DFT results

Compound & Symmetry & System & Method & γ [mJ/(mol K²)] \\
\hline
YPtMn & Pmma & on the lattice of YNiMn & PBEsol+DMFT & 6.084 \\
Pd5Ni & P4/mmm & (101) surface plane, 7.9 Å thick layer & PBEsol+DMFT & 45.042 \\
Ni2SnTe2 & P6_3/mmc & freestanding sheet, 2-layer & PBEsol+DMFT & 8.425 \\
SrNiSi & P4/nmm & - & PBEsol+DMFT & 4.680 \\